Simulation summary

## La2Zn2SiGe (space group C2221, No. 20)
MACE-MPA-0 (machine-learned potential) results
cell volume (24 atoms): 550.8 Å³

## RhAuGa3 (space group C2/m)
DFT-PBEsol results
cell volume: 330.2 Å³
number of formula units Z: 4

## chromium iron phosphide (CrFeP4) (space group P2/m, No. 10)
DFT-r2SCAN results
cell volume: 82.26 Å³
number of atoms in the cell: 6

## SnGeSi6 (space group P-42m, No. 111)
SCAN results
cell volume (8 atoms): 175.5 Å³

## C2H6Cl2SSe (space group P21)
SevenNet-l3i5+D3(BJ) (machine-learned potential) results
remark: doubtful: it relaxed to a cell whose proportions differ from the given one's by over 8%
cell volume: 327.7 Å³
number of atoms in the cell: 24

## tin germanide (SnGe2) (space group P3m1, No. 156)
DFT-PBE results
cell volume: 167.6 Å³
number of formula units Z: 2

## BAl4AsSb4 (space group R3m, No. 160)
DFT-PBEsol results
cell volume (hexagonal axes, Z = 3): 783.2 Å³
volume per atom: 26.11 Å³

## BaTiSe3 (space group Pm-3m)
HISS results
cell volume: 126.5 Å³
number of atoms in the cell: 5

## tetragonal tungsten bronze Ba3ZrTa4O15
DFT-r2SCAN results
cell volume (Z = 2): 646.3 Å³
volume per atom: 14.05 Å³

## PtS2 (space group P-3m1)
PBE+D3(BJ) results
cell volume (3 atoms): 51.77 Å³
volume per atom: 17.26 Å³

## RbCuS (space group P63/mmc)
r2SCAN+rVV10 results
cell volume (6 atoms): 136.9 Å³
volume per atom: 22.81 Å³

## Si3Ge2Sn (space group P3m1, No. 156)
MACE-MPA-0 (machine-learned potential) results
cell volume: 141.4 Å³
number of formula units Z: 1

## seligmannite PbCuAsS3
RPBE results
cell volume (Z = 4): 618.0 Å³

## FeCo2Pt6 intermetallic (space group Fmmm, No. 69)
DFT-r2SCAN results
cell volume (Z = 4): 510.1 Å³
volume per atom: 14.17 Å³

## Ti2Si5C7 (space group R3m, No. 160)
MACE-MPA-0 (machine-learned potential) results
cell volume (hexagonal axes): 474.6 Å³
number of atoms in the cell: 42

## chromium palladium boride (Cr2PdB2) (space group Immm, No. 71)
MACE-MPA-0 (machine-learned potential) results
remark: not the ground state
cell volume (10 atoms): 99.86 Å³
volume per atom: 9.986 Å³

## AlIn3P2AsSb (space group P1, No. 1)
PET-OMat-S (machine-learned potential) results
cell volume: 222.5 Å³
number of formula units Z: 1
volume per atom: 27.82 Å³

## ilmenite-type CuVO3 (space group R-3, No. 148)
LDA+U results
cell volume (hexagonal axes, 30 atoms): 287.0 Å³

## Chevrel-phase Mo3S4
DFT-r2SCAN results
cell volume (hexagonal axes): 810.6 Å³
number of formula units Z: 6
volume per atom: 19.30 Å³

## Rb2BeGeO4 (space group Fddd, No. 70)
DFT-r2SCAN results
cell volume: 1085 Å³
number of atoms in the cell: 64

## CdHgSSe (space group P3m1, No. 156)
DFT-PBEsol results
cell volume (4 atoms): 107.5 Å³

## SnPtS4 (space group Pma2)
DFT-HSE06 results
cell volume (24 atoms): 525.9 Å³

## FeIrO4 (space group Cmmm)
DFT-r2SCAN results
cell volume: 125.9 Å³
number of formula units Z: 2

## strontium copper titanium sulfide (SrCu2TiS4) (space group I222, No. 23)
DFT-r2SCAN results
cell volume (16 atoms): 340.0 Å³